{"formula": "H2InPO5", "sg": "P-1", "xc": "PET-MAD-S 1.6 (machine-learned potential)", "volume of the unit cell (18 atoms) [Å³]": 185.8}
{"formula": "P2S3", "sg": "Pmn21", "xc": "HSE06+D3", "unit cell volume (10 atoms) [Å³]": 256.5, "volume per atom [Å³]": 25.65}
{"formula": "Mn1 Pt1 S4", "sg": "P2/m", "xc": "r²SCAN+rVV10", "cell volume [Å³]": 112.9, "number of formula units Z": 1, "volume per atom [Å³]": 18.82}
{"formula": "Ag1 Pd2 Pt1", "sg": "P4/mmm", "xc": "r²SCAN+rVV10", "volume of the unit cell (4 atoms) [Å³]": 61.60}
{"formula": "MgIr2Al", "sg": "Fm-3m", "xc": "DFT-PBE", "cell volume [Å³]": 227.3, "number of atoms in the cell": 16}
{"formula": "As1 Ba3 Br3", "sg": "Pm3̄m", "xc": "optB88-vdW", "unit cell volume [Å³]": 281.3, "number of formula units Z": 1}
{"formula": "Ge2 Ni1 Sr1", "sg": "Cmcm", "xc": "DFT-PBEsol", "cell volume V (Z = 4) [Å³]": 308.6, "volume per atom [Å³]": 19.29}
{"formula": "Mn3C", "sg": "Pnma", "xc": "DFT-PBEsol", "volume of the conventional unit cell [Å³]": 141.5, "number of formula units Z": 4, "volume per atom [Å³]": 8.844}